Computed values

Compound	Symmetry	System	Functional	Remark	Result
CsSbS2	P21/c	-	HSE	-	calculated lowest direct bandgap 2.76 eV
Bi4Zn2CaSr	I4mm	-	r2SCAN+rVV10	-	absolute value of the nuclear quadrupole coupling constant of calcium 0.356 MHz; highest ν_NQR(Ca) 0.076 MHz; EFG Vzz (Zn) -1.48 ×10²¹ V/m²; asymmetry parameter η of the Zn EFG tensor 0.12; absolute value of the nuclear quadrupole coupling constant of zinc 4.38 MHz; highest ν_NQR(Zn) 1.31 MHz
TaScCd2O6	P21/c	-	r²SCAN	-	mean Bader atomic volume of cadmium 13.9 Å^3; mean Bader atomic volume of scandium 8.2 Å^3; mean Bader atomic volume of tantalum 8.8 Å^3; mean Bader atomic volume of oxygen 12.5 Å^3
Zr3S3Se2Te	Cm	two-dimensional crystal, 2 layers	DFT-LDA	doubtful	electron work function 5.3 eV
Al2Au4MgLa	R-3m	-	r²SCAN	-	Bader partial charge averaged over La sites 1.68 e; Bader partial charge averaged over Mg sites 1.63 e; Bader partial charge averaged over Au sites -1.59 e; Bader partial charge averaged over Al sites 1.53 e
Y6SiAs2S3	C2/m	-	r²SCAN	-	mean Bader atomic volume of yttrium 15.6 Å^3; mean Bader atomic volume of silicon 32.8 Å^3; mean Bader atomic volume of arsenic 32.3 Å^3; mean Bader atomic volume of sulfur 28.9 Å^3
ZnBa2O2F2	I4/mmm	-	r2SCAN shifted to the HSE06 gap	-	RI (long-wavelength limit) 1.79; high-frequency dielectric constant 3.22; RI at 589 nm 1.82; Δn(λ → ∞) 0.001; birefringence Δn at 589 nm 0.002; Abbe's number 42
ZnCo4	I4/m	-	r²SCAN	-	single-crystal elastic constant C11 258 GPa; single-crystal elastic constant C12 128 GPa; single-crystal elastic constant C13 170 GPa; single-crystal elastic constant C33 233 GPa; single-crystal elastic constant C44 132 GPa; single-crystal elastic constant C66 99.5 GPa